{"formula": "I₄KTlZn", "sg": "P2₁/m", "xc": "r2SCAN+rVV10", "calculated smallest same-k valence-to-conduction gap with SOC [eV]": 2.90}